DFT results

LAK gives tetragonal Rh₃Mn₂In [P4/mmm] (remark: another spin order may be lower) a net magnetisation of 9.27 μB per formula unit.